Calculated properties

[MS-B86bl] Y2Ni4Ge2SbAs (Amm2, No. 38): density of states within about 0.4 eV of the Fermi level = 0.468 states/eV per atom
[MACE-MPA-0 (machine-learned potential)] LaRhP (lanthanum rhodium phosphide) (I41md, No. 109), -0.8% uniaxial strain along [110]: lowest optical phonon at the zone centre (negative if imaginary) = 65.31 cm⁻¹
[SOGGA] As4O2Se3S (Cm, No. 8) (remark: doubtful: it includes the strain energy of another functional's geometry): formation energy = -0.41 eV per atom
[r2SCAN meta-GGA] Ba2IrN2 (barium iridium nitride) (I4/mmm, No. 139): calculated band gap with spin-orbit coupling = 0.00 eV